First-principles data

## NbZnMgLaN4 (P31, trigonal)
DFT (r2SCAN) results
volume of the unit cell (Z = 3): 341.0 Å³

## Hg3Mn5S8 (P3m1, trigonal)
PET-OMat-S (machine-learned potential) results
remark: not the ground state
unit-cell volume (Z = 1): 384.5 Å³

## GaRh2 (Cmmm, orthorhombic)
DFT (PBE) results
conventional cell volume: 170.9 Å³
number of formula units Z: 4

## Sn2Pd3Ni3 (Pmm2, orthorhombic)
MACE-MPA-0 (machine-learned potential) results
cell volume V (Z = 1): 118.6 Å³

## TiSc2N2O2 (P-6m2, hexagonal)
MACE-MPA-0 (machine-learned potential) results
conventional cell volume: 83.59 Å³
number of atoms in the cell: 7
volume per atom: 11.94 Å³

## Ga3O7As (R3m, rhombohedral)
r2SCAN+rVV10 results
unit cell volume (hexagonal axes, 33 atoms): 377.8 Å³
volume per atom: 11.45 Å³

## SnHgCa (P63/mmc, hexagonal)
r2SCAN+rVV10 results
unit-cell volume (6 atoms): 160.3 Å³
volume per atom: 26.72 Å³

## In3S4 (C2/m, monoclinic)
DFT (LDA) results
unit cell volume: 309.8 Å³
number of formula units Z: 2

## ZnAuRhTa (P4mm, tetragonal)
DFT (r2SCAN) results
unit cell volume (4 atoms): 61.76 Å³

## KNaTiO4 (Cc, monoclinic)
hybrid DFT (HSE06) results
cell volume: 378.3 Å³
number of atoms in the cell: 28

## Ga4InN5 (Immm)
vdW-DF2 results
unit cell volume (20 atoms): 225.5 Å³

## ZnMgO2 (P3m1, trigonal)
DFT (PBEsol) results
unit-cell volume: 142.3 Å³
number of formula units Z: 3
volume per atom: 11.86 Å³

## YPmLi2S4 (P2/m, monoclinic)
DFT (r2SCAN) results
unit cell volume: 169.0 Å³
number of atoms in the cell: 8

## GaVNi2 (Fm-3m, cubic)
r2SCAN0 results
cell volume (Z = 4): 201.3 Å³

## PdNi2Ge4 (R-3m)
GAM results
unit cell volume (hexagonal axes, Z = 3): 334.5 Å³

## SrLiBO3 (P21/c, monoclinic)
DFT (LDA) results
conventional cell volume: 264.7 Å³
number of formula units Z: 4
volume per atom: 11.03 Å³

## ordered Rb0.5K0.5InI2 (P2/m, monoclinic)
r2SCAN+rVV10 results
volume of the conventional unit cell (8 atoms): 350.2 Å³

## PdRb2C2 (P-3m1, trigonal)
PET-OMAD-S+D3(BJ) (machine-learned potential) results
conventional cell volume (5 atoms): 122.6 Å³

## In4GaP4Sb (Imm2)
DFT (r2SCAN) results
unit cell volume: 525.3 Å³
number of atoms in the cell: 20
volume per atom: 26.27 Å³

## HgCd3STe3 (R3m)
HISS results
volume of the unit cell (hexagonal axes, 24 atoms): 772.0 Å³

## Au5AgSe3 (C2/m, monoclinic)
r2SCAN+rVV10 results
unit cell volume (Z = 16): 3171 Å³

## Y2Ge2O7 (P43212, tetragonal)
hybrid DFT (HSE06) results
conventional cell volume (Z = 4): 575.1 Å³

## Al3GaP3As (P3m1, trigonal)
DFT (r2SCAN) results
unit cell volume: 168.5 Å³
number of formula units Z: 1

## MnWO5 (P4/n)
PBE+U results
volume of the conventional unit cell (14 atoms): 177.4 Å³

## TiMn2Sr3O9 (P-3m1, trigonal)
DFT (r2SCAN) results
cell volume V: 168.2 Å³
number of formula units Z: 1
volume per atom: 11.21 Å³

## ZnPa2As4 (I-42d, tetragonal)
DFT (r2SCAN) results
unit cell volume: 620.8 Å³
number of formula units Z: 4

## Co3MnTb2Si4 (C222, orthorhombic)
DFT (PBEsol) results
volume of the conventional unit cell (20 atoms): 286.1 Å³

## InGa3Te4 (P63mc)
r2SCAN+rVV10 results
cell volume (16 atoms): 506.6 Å³
volume per atom: 31.66 Å³

## Ti2Se3 (R-3m, rhombohedral)
optB88-vdW results
unit cell volume (hexagonal axes, Z = 3): 315.4 Å³
volume per atom: 21.03 Å³

## SnSi3Ge4 (Pm, monoclinic)
hybrid DFT (HSE06) results
cell volume: 185.0 Å³
number of formula units Z: 1
volume per atom: 23.12 Å³

## Hg2AgYCa2O6 (P21/m, monoclinic)
DFT (r2SCAN) results
cell volume: 408.2 Å³
number of formula units Z: 2

## Ba5Sr4 (I4/mmm)
DFT (r2SCAN) results
cell volume V: 1124 Å³
number of formula units Z: 2
volume per atom: 62.43 Å³